DFT results

T-yttrium tantalate, yttrium vacancy, in the growth that favours it most by r2SCAN with HSE06 band edges (remark: further charges may be stable) -> formation energy with Fermi level at valence band top (charge +3) 4.18 eV, formation energy with Fermi level at valence band top (charge +2) 4.83 eV, formation energy with Fermi level at valence band top (charge +1) 5.54 eV, formation energy with Fermi level at valence band top (charge 0) 6.51 eV, formation energy with Fermi level at valence band top (charge -1) 7.69 eV, formation energy with Fermi level at valence band top (charge -2) 8.72 eV
MgCd4Te5 [I-4m2], Cd on Mg's site, in the growth that favours it most by r2SCAN+rVV10 with HSE06 band edges -> formation energy with Fermi level at valence band top (charge 0) 0.00 eV
Mg2HgCdSe4 [No. 121], antisite cadmium on the mercury sublattice, in the growth that favours it most by r2SCAN+rVV10 with HSE06 band edges -> formation energy with Fermi level at valence band top (charge +2) 0.78 eV, formation energy with Fermi level at valence band top (charge 0) -0.09 eV
Zn3TeSe2 [No. 9], antisite tellurium on the zinc sublattice, site 4a at 0.03 0.41 0.02, in the growth that favours it most by r2SCAN+rVV10 with HSE06 band edges -> formation energy with Fermi level at valence band top (charge +2) 1.17 eV, formation energy with Fermi level at valence band top (charge +1) 1.49 eV, formation energy with Fermi level at valence band top (charge 0) 2.44 eV, formation energy with Fermi level at valence band top (charge -1) 3.95 eV, formation energy with Fermi level at valence band top (charge -2) 5.87 eV
Er2HfS5 [No. 62], fluorine dopant on a sulfur site, site 8d at 0.1 0.04 0.66, in the growth that favours it most by r2SCAN with HSE06 band edges -> formation energy with Fermi level at valence band top (charge +1) -0.89 eV, formation energy with Fermi level at valence band top (charge 0) 1.15 eV
beta-magnesium molybdate, interstitial molybdenum, in the growth that favours it most by r2SCAN with HSE06 band edges -> formation energy with Fermi level at valence band top (charge +6) -6.34 eV, formation energy with Fermi level at valence band top (charge +5) -6.45 eV, formation energy with Fermi level at valence band top (charge +4) -5.72 eV, formation energy with Fermi level at valence band top (charge +2) -2.08 eV, formation energy with Fermi level at valence band top (charge +1) 1.10 eV
TmMoO4F [No. 12], interstitial oxygen, in the growth that favours it most by r2SCAN with HSE06 band edges (remark: further charges may be stable) -> formation energy with Fermi level at valence band top (charge +2) 0.77 eV, formation energy with Fermi level at valence band top (charge +1) 1.18 eV, formation energy with Fermi level at valence band top (charge 0) 2.42 eV, formation energy with Fermi level at valence band top (charge -1) 5.59 eV, formation energy with Fermi level at valence band top (charge -2) 8.59 eV
Al2Sn(BO3)2F2 [No. 141], nitrogen dopant on an oxygen site, site 16h at 0 0.01 0.88, in the growth that favours it most by r2SCAN with HSE06 band edges (remark: further charges may be stable) -> formation energy with Fermi level at valence band top (charge 0) 2.36 eV, formation energy with Fermi level at valence band top (charge -1) 4.53 eV
CsNaTiO3 [Cmcm], Na on Ti's site, in the growth that favours it most by r2SCAN with HSE06 band edges (remark: further charges may be stable) -> formation energy with Fermi level at valence band top (charge 0) 3.09 eV, formation energy with Fermi level at valence band top (charge -1) 4.88 eV, formation energy with Fermi level at valence band top (charge -2) 7.15 eV, formation energy with Fermi level at valence band top (charge -3) 10.68 eV
Mg3HgS4 [P-43m], Li on Mg's site, in the growth that favours it most by r2SCAN with HSE06 band edges (remark: further charges may be stable) -> formation energy with Fermi level at valence band top (charge +1) 0.21 eV, formation energy with Fermi level at valence band top (charge -1) 1.98 eV
r-boron monosulfide [No. 166], chlorine dopant on a sulfur site, in the growth that favours it most by r2SCAN+rVV10 with HSE06 band edges -> formation energy with Fermi level at valence band top (charge +1) 1.66 eV, formation energy with Fermi level at valence band top (charge 0) 3.22 eV, formation energy with Fermi level at valence band top (charge -1) 6.08 eV
InAlN2 [No. 33], silicon dopant on an aluminum site, in equilibrium with the phases into which the crystal would decompose by r2SCAN with HSE06 band edges -> formation energy with Fermi level at valence band top (charge +1) -2.35 eV, formation energy with Fermi level at valence band top (charge 0) 0.39 eV
Rb2YScTe4 [No. 10], yttrium vacancy, in the growth that favours it most by r2SCAN+rVV10 with HSE06 band edges (remark: further charges may be stable) -> formation energy with Fermi level at valence band top (charge +1) 1.64 eV, formation energy with Fermi level at valence band top (charge -1) 3.12 eV, formation energy with Fermi level at valence band top (charge -2) 3.64 eV, formation energy with Fermi level at valence band top (charge -3) 4.66 eV
Ba3Sr3Sb2N2 [P63/mmc], Mn on Sr's site, in the growth that favours it most by r2SCAN+rVV10 with HSE06 band edges (remark: further charges may be stable) -> formation energy with Fermi level at valence band top (charge -2) 3.83 eV, formation energy with Fermi level at valence band top (charge -3) 5.62 eV
BaAgSeF [No. 129], fluorine vacancy, in the growth that favours it most by r2SCAN with HSE06 band edges -> formation energy with Fermi level at valence band top (charge +1) 0.16 eV, formation energy with Fermi level at valence band top (charge 0) 2.20 eV, formation energy with Fermi level at valence band top (charge -1) 4.65 eV
Ca4NiO6 [No. 167], fluorine dopant on an oxygen site, in equilibrium with the phases into which the crystal would decompose by r2SCAN with HSE06 band edges (remark: further charges may be stable) -> formation energy with Fermi level at valence band top (charge +1) -0.78 eV, formation energy with Fermi level at valence band top (charge 0) 0.71 eV
LiBa2ReN4 [No. 11], lithium vacancy, in the growth that favours it most by r2SCAN with HSE06 band edges (remark: further charges may be stable) -> formation energy with Fermi level at valence band top (charge +2) 2.25 eV, formation energy with Fermi level at valence band top (charge 0) 1.69 eV, formation energy with Fermi level at valence band top (charge -1) 2.38 eV
double perovskite Ba2ScTaO6 [Fm-3m], Sc vacancy, in the growth that favours it most by r2SCAN with HSE06 band edges -> formation energy with Fermi level at valence band top (charge 0) 4.81 eV, formation energy with Fermi level at valence band top (charge -3) 7.66 eV
Mg2ZnP2 [P3m1], P vacancy, site 1a at 0 0 0.61, in the growth that favours it most by r2SCAN with HSE06 band edges (remark: further charges may be stable) -> formation energy with Fermi level at valence band top (charge +3) 0.88 eV, formation energy with Fermi level at valence band top (charge +2) 0.98 eV, formation energy with Fermi level at valence band top (charge +1) 1.25 eV, formation energy with Fermi level at valence band top (charge 0) 2.47 eV, formation energy with Fermi level at valence band top (charge -1) 3.79 eV
NdEr3S6 [No. 11], chlorine dopant on a sulfur site, site 2e at 0.48 0.25 0.11, in the growth that favours it most by r2SCAN with HSE06 band edges (remark: further charges may be stable) -> formation energy with Fermi level at valence band top (charge +1) -1.55 eV, formation energy with Fermi level at valence band top (charge 0) 0.21 eV
Cu2CdGeSe2S2 [C2], Sm on Cd's site, in the growth that favours it most by r2SCAN with HSE06 band edges -> formation energy with Fermi level at valence band top (charge +1) 0.83 eV, formation energy with Fermi level at valence band top (charge 0) 2.02 eV, formation energy with Fermi level at valence band top (charge -1) 3.76 eV
AuAsO4 [No. 15], interstitial oxygen, in equilibrium with the phases into which the crystal would decompose by r2SCAN with HSE06 band edges (remark: further charges may be stable) -> formation energy with Fermi level at valence band top (charge +2) 1.23 eV, formation energy with Fermi level at valence band top (charge +1) 1.20 eV, formation energy with Fermi level at valence band top (charge 0) 2.23 eV, formation energy with Fermi level at valence band top (charge -1) 5.11 eV
IrSbTe [No. 198], oxygen dopant on a tellurium site, in the growth that favours it most by r2SCAN with HSE06 band edges -> formation energy with Fermi level at valence band top (charge 0) 2.36 eV
AgAlS2 [P3m1], S vacancy, site 1c at 2/3 1/3 0.26, in the growth that favours it most by r2SCAN with HSE06 band edges (remark: further charges may be stable; The perfect crystal gains by a distortion that a defect or a carrier set off in another calculation, so it is probably unstable at 0 K, and these numbers are for the undistorted form) -> formation energy with Fermi level at valence band top (charge +2) -1.27 eV, formation energy with Fermi level at valence band top (charge +1) 0.63 eV, formation energy with Fermi level at valence band top (charge 0) 2.19 eV
cubic antiperovskite Ca3BiN, antisite nitrogen on the bismuth sublattice, in the growth that favours it most by r2SCAN with HSE06 band edges -> formation energy with Fermi level at valence band top (charge 0) 2.18 eV, formation energy with Fermi level at valence band top (charge -1) 3.36 eV, formation energy with Fermi level at valence band top (charge -2) 5.18 eV
BaMg5As4 [No. 164], lithium dopant on a magnesium site, site 1b at 0 0 0.5, in the growth that favours it most by r2SCAN with HSE06 band edges -> formation energy with Fermi level at valence band top (charge 0) 0.75 eV, formation energy with Fermi level at valence band top (charge -1) 0.76 eV
CdZnTe2 [Cm], Te vacancy, site 2a at 0.31 0 0.32, in the growth that favours it most by r2SCAN+rVV10 with HSE06 band edges (remark: further charges may be stable) -> formation energy with Fermi level at valence band top (charge +2) 0.52 eV, formation energy with Fermi level at valence band top (charge +1) 1.63 eV, formation energy with Fermi level at valence band top (charge 0) 1.96 eV
La3CuGeS7 [No. 173], iron dopant on a copper site, in the growth that favours it most by r2SCAN with HSE06 band edges -> formation energy with Fermi level at valence band top (charge +2) -1.66 eV, formation energy with Fermi level at valence band top (charge +1) -0.93 eV, formation energy with Fermi level at valence band top (charge 0) 0.76 eV, formation energy with Fermi level at valence band top (charge -1) 3.28 eV
PbTi2O6 [No. 12], interstitial oxygen, in equilibrium with the phases into which the crystal would decompose by r2SCAN with HSE06 band edges -> formation energy with Fermi level at valence band top (charge +4) -2.89 eV, formation energy with Fermi level at valence band top (charge +3) -2.49 eV, formation energy with Fermi level at valence band top (charge +2) -1.32 eV, formation energy with Fermi level at valence band top (charge +1) -0.08 eV, formation energy with Fermi level at valence band top (charge 0) 1.76 eV, formation energy with Fermi level at valence band top (charge -1) 4.21 eV
NaI3O8 [No. 81], interstitial lithium, in equilibrium with the phases into which the crystal would decompose by r2SCAN with HSE06 band edges (remark: further charges may be stable) -> formation energy with Fermi level at valence band top (charge +1) -1.05 eV
CaZn(CO3)2 [No. 148], nitrogen dopant on an oxygen site, in the growth that favours it most by r2SCAN with HSE06 band edges (remark: further charges may be stable) -> formation energy with Fermi level at valence band top (charge 0) 2.93 eV, formation energy with Fermi level at valence band top (charge -1) 5.82 eV
Ag2CdSiTe2Se2 [No. 5], interstitial hydrogen, in the growth that favours it most by r2SCAN+rVV10 with HSE06 band edges -> formation energy with Fermi level at valence band top (charge +1) 0.92 eV, formation energy with Fermi level at valence band top (charge -1) 2.25 eV